At the r2SCAN+U level, MnIn2HfO6 [R3] (remark: without LO-TO splitting) shows a highest phonon wavenumber at q = 0 (without LO–TO splitting) of 656 1/cm.

According to r²SCAN, La3Ni2B2N3 [I4/mmm] (remark: without LO-TO splitting) has a highest phonon wavenumber at q = 0 (without LO–TO splitting) of 1004 1/cm.

According to r2SCAN+rVV10, InSnCrF6 [P3] (remark: doubtful; without LO-TO splitting) has a highest phonon wavenumber at q = 0 (without LO–TO splitting) of 543 1/cm.

According to r²SCAN, LaSiBO5 [P31] (remark: without LO-TO splitting) has a highest phonon wavenumber at q = 0 (without LO–TO splitting) of 1142 1/cm.